Simulation summary

formula  symmetry  case  theory  formation energy with Fermi level in mid gap [eV]
CuInGeSe4  I-4, No. 82  fluorine-on-selenium substitution, in the growth that favours it most  r2SCAN+rVV10 with HSE06 band edges  1.56